Calculated properties

1. ErSi/BAs (110): r2SCAN with HSE06 band edges (remark: this method failed a lab check: a barrier's change between two contacts on one III–V crystal; this method failed a lab check: a barrier's change between two nitrides or other such compounds on Si or Ge; 4f levels left out) n-type Schottky barrier height 1.45 eV, p-type Schottky barrier height 0.314 eV
2. Pt3S2 (space group Cmmm): r2SCAN+rVV10 width of the hyperbolic energy window 0.58 eV, CIELAB chroma 5, L* 79, a* -1, CIELAB b* 5, smallest principal plasma frequency ħω_p 3.18 eV
3. Ba4PtN (space group C2/m): r2SCAN+rVV10 computed E_gap with SO coupling 0.00 eV
4. Sr₂Pt₄InSn₃ (space group P4̄m2): DFT-r2SCAN interband part of Im ε(ω) at a photon energy of 0.5 eV 74, interband part of Im ε(ω) at a photon energy of 0.75 eV 48, interband part of Im ε(ω) at a photon energy of 1 eV 34, interband part of Im ε(ω) at a photon energy of 1.25 eV 22, interband part of Im ε(ω) at a photon energy of 1.5 eV 17, interband part of Im ε(ω) at a photon energy of 2 eV 15